First-principles data

Compound & Space group & Case & Theory & Result & measured \\
\hline
RbPaF6 & Cmme, orthorhombic & - & r²SCAN+rVV10 & density ρ 4.85 g/cc; energy above the lowest-energy combination of other phases 84 meV per atom; atomisation energy per atom 5.42 eV per atom & - \\
CsScTe3 & P21/c & no spin & DFT-r2SCAN & density ρ 4.86 g/cc; atomisation energy per atom 3.41 eV per atom & - \\
Y2O2(CN2) & P-3m1, trigonal & - & r²SCAN+rVV10 & density ρ 4.30 g/cc; energy above the lowest-energy combination of other phases -65 meV per atom; atomisation energy per atom 6.97 eV per atom & - \\
Pd2GeAs & P-6m2, hexagonal & - & DFT-r2SCAN & density ρ 8.76 g/cc; atomisation energy per atom 4.06 eV per atom; N(E_F) 0.344 per eV per atom & - \\
Ba3Pd2 & R3m, rhombohedral & - & DFT-r2SCAN & density ρ 5.02 g/cc; energy above the lowest-energy combination of other phases 39 meV per atom; atomisation energy per atom 3.33 eV per atom; N(E_F) 0.40 per eV per atom & - \\
CuAlP4 & P4_1, tetragonal & - & DFT-r2SCAN & density ρ 3.13 g/cc; energy above the lowest-energy combination of other phases 19 meV per atom; atomisation energy per atom 3.84 eV per atom & - \\
SeOBr2 & P-1 & - & r²SCAN+D4 & density ρ 3.63 g/cc; energy above the lowest-energy combination of other phases 30 meV per atom & SeOBr2 (phase not stated): density 3.5 g/cm³ \\
cubic elpasolite Cs2KInCl6 & - & - & r²SCAN+rVV10 & density ρ 3.28 g/cc; energy above the lowest-energy combination of other phases -1 meV per atom; atomisation energy per atom 3.36 eV per atom & - \\
Gd2Ti2O7 & Fd-3m & - & r²SCAN+U & density ρ 6.56 g/cc; energy above the lowest-energy combination of other phases -16 meV per atom & density 6660 kg/m³, or 6.66 g/cm³ \\
NbRe2Sb & Fm-3m, cubic & - & r²SCAN+rVV10 & density ρ 14.90 g/cc; atomisation energy per atom 6.23 eV per atom; N(E_F) 0.238 per eV per atom & - \\
LiMgAuSb & F-43m, cubic & - & DFT-r2SCAN & density ρ 7.37 g/cc; energy above the lowest-energy combination of other phases 329 meV per atom; N(E_F) 0.60 per eV per atom & - \\
Li2MgTeBr2 & Cmc21 & - & r²SCAN+rVV10 & density ρ 3.23 g/cc; energy above the lowest-energy combination of other phases 54 meV per atom; atomisation energy per atom 3.20 eV per atom & - \\
NbAu7 & Im-3m, cubic & - & DFT-PBEsol & density ρ 17.87 g/cc; average nearest-neighbor distance ⟨d_NN⟩ 2.811 Å; unit cell dimension a 6.492 Å; mean nearest-neighbour (NN) distance of niobium for a coordination number of 8 2.811 Å; mean nearest-neighbour (NN) distance of gold for a coordination number of 8 2.811 Å & - \\
ThSnS & P4/nmm & - & DFT-r2SCAN & density ρ 8.50 g/cc; energy above the lowest-energy combination of other phases -55 meV per atom; atomisation energy per atom 5.56 eV per atom; N(E_F) 0.34 per eV per atom & - \\
CoMnS2 & I-42d & - & DFT-r2SCAN & density ρ 3.80 g/cc; atomisation energy per atom 4.27 eV per atom & - \\
Li2SeO4·H2O & P2_1, monoclinic & - & DFT-PBE & density ρ 2.44 g/cc; energy above the lowest-energy combination of other phases 7 meV per atom; atomisation energy per atom 3.93 eV per atom & density 2.565 g/cm³ \\
Cr2TeO6 & P4_2/mnm, tetragonal & - & DFT-r2SCAN & density ρ 5.81 g/cc; energy above the lowest-energy combination of other phases -77 meV per atom; atomisation energy per atom 4.81 eV per atom & - \\
LaMnPt & Pnma, orthorhombic & - & DFT-r2SCAN & density ρ 9.68 g/cc; energy above the lowest-energy combination of other phases 34 meV per atom; atomisation energy per atom 5.09 eV per atom; N(E_F) 0.73 per eV per atom & - \\
MnNb2O6 & Pbcn, orthorhombic & - & r²SCAN+U & density ρ 5.26 g/cc; energy above the lowest-energy combination of other phases -59 meV per atom & density 5.316 g/cm³ (columbite, X-ray density) \\
cubic Li3N & - & - & DFT-r2SCAN & density ρ 1.89 g/cc; energy above the lowest-energy combination of other phases 143 meV per atom & Li3N (P6/mmm): density 1.3 g/cm³ \\
Bi8B27O36F9 & P1, triclinic & - & r²SCAN+rVV10 & density ρ 4.30 g/cc; energy above the lowest-energy combination of other phases 47 meV per atom; atomisation energy per atom 6.11 eV per atom; N(E_F) 0.00 per eV per atom & - \\
NaAgI2 & P3m1, trigonal & - & DFT-r2SCAN & density ρ 4.54 g/cc; energy above the lowest-energy combination of other phases 38 meV per atom; atomisation energy per atom 2.47 eV per atom & - \\
Tl5Fe3O7 & P1 & - & DFT-r2SCAN & density ρ 7.23 g/cc; atomisation energy per atom 4.10 eV per atom & - \\
Cs20K6Si6O25 & R-3 & no spin & DFT-r2SCAN & density ρ 4.10 g/cc; atomisation energy per atom 4.13 eV per atom & - \\